Formula & Space group & Theory & Remark & Result \\
\hline
KNiSn$_3$ & Pm-3m & r²SCAN & - & unit cell volume 131.9 Å³; number of formula units Z 1 \\
PbZrS$_3$ & Pm-3m & AFQMC & - & unit cell volume (Z = 1) 121.3 Å³; volume per atom 24.26 Å³ \\
BeHg$_3$TeS$_3$ & R3m & HSE12 & - & cell volume (hexagonal axes, 24 atoms) 589.2 Å³ \\
trigonal Rb$_2$GeF$_6$ & - & r²SCAN & - & unit cell volume 140.4 Å³; number of atoms in the cell 9; volume per atom 15.60 Å³ \\
TaMoCo3Cu & R3m & SOGGA11 & doubtful & cell volume (hexagonal axes, 18 atoms) 234.9 Å³ \\
Cu$_8$AgAu & P2/m & r²SCAN & - & unit cell volume (Z = 1) 128.9 Å³ \\
ScAlN2 & P3m1 & SevenNet-l3i5+D3(BJ) (machine-learned potential) & - & unit cell volume (4 atoms) 49.14 Å³ \\
TlSe & Fm-3m & r²SCAN & - & cell volume (Z = 4) 217.5 Å³; volume per atom 27.19 Å³ \\